Simulation summary

DFT-LDA run on RhCo3Al4 [P4/mmm] finished: volume of the conventional unit cell = 91.93 Å³, number of formula units Z = 1, volume per atom = 11.49 Å³
HSE run on HgGa4P4Te [R3m] finished: unit cell volume (hexagonal axes, Z = 3) = 681.6 Å³
r²SCAN run on Mn9Au31 [P4/m] finished: volume of the conventional unit cell (40 atoms) = 680.4 Å³
MACE-MPA-0 (machine-learned potential) run on Rb3Na6Sb2AsO12 [I222, no. 23] finished: conventional cell volume = 840.0 Å³, number of atoms in the cell = 48